Calculated properties

With r2SCAN, we obtain for tetragonal ordered Ba0.25Ca0.75Zn (No. 123) a shear modulus μ of 18.1 GPa, a Young's modulus of 45.5 GPa, a Poisson's ratio of 0.26, a D_calc of 4.01 g cm⁻³, a K of 31.3 GPa and a universal anisotropy index (5G_V/GR + KV/KR − 6) of 0.35.
With LDA, we obtain for tetragonal CoPd4Zn (No. 123) (under 12 GPa pressure) a DOS near EF (about ±0.2 eV) of 0.717 states/eV per atom, an electron spin polarization in an energy window around EF of -48.91 %, a highest spin magnetic moment among all atomic sites of 1.944 μB, a magneto-crystalline anisotropy energy per atom (positive values indicate an easy axis) of -0.058 meV per atom, a MAE per unit volume (positive for easy-axis anisotropy) of -0.733 MJ/m³ and an element-resolved orbital moment for the most magnetic element of 0.069 μB.
With rev-vdW-DF2, we obtain for CaBi2S4 (R-3m) a bulk elastic modulus of 38 GPa.
Calculations on Mg2RhAu (P4/mmm) with r2SCAN yield a ρλ along the worst axis of 16.7 ×10⁻¹⁶ Ω m².
With r2SCAN+U, we obtain for orthorhombic Co2(SeO3)F2 (No. 62) a B/G ratio of 1.91, a P-wave velocity VP of 5.35 km/s, a transverse sound velocity of 2.97 km/s, a mean sound speed of 3.31 km/s, a Debye temperature (ΘD) of 428 K and a κL,min of 1.2 W/(m K).
With derived from DFT (r2SCAN), we obtain for triclinic Rb6PbMgSc4S12 (No. 2) (start: r²SCAN) an Eg (r2SCAN starting point of G0W0) of 0.86 eV.
With r2SCAN+SOC, we obtain for tetragonal CrNi9Ga2 (No. 123) a μ₀M_spin of 0.14 T.
Calculations on orthorhombic ZrPd5Au6 (No. 71) with r2SCAN yield a Re εr at 633 nm wavelength of -5.3 and an ε″(633 nm) of 22.
With HSE06, we obtain for rhombohedral GeAs2Te4 (No. 166) a calculated direct gap Eg^dir of 0.68 eV.
With r2SCAN and r2SCAN+rVV10, we obtain for tetragonal HgCdTe2 (No. 115) an electronic dielectric constant of 10.7, an ionic contribution to the dielectric constant of 6.13, a refractive index of 3.28, a birefringence δ of 0.037, a normal-incidence reflectivity from ε∞ of 0.283 and an optical polarizability of 25.3 Å³ per formula unit.
With HSE06, we obtain for trigonal Sc6Sn2S (No. 164) a DOS near EF (about ±0.4 eV) of 0.706 states/eV per atom.
Calculations on rhombohedral Tl4PbBr6 (No. 167) with r2SCAN+rVV10 yield an E_f of -0.96 eV per atom.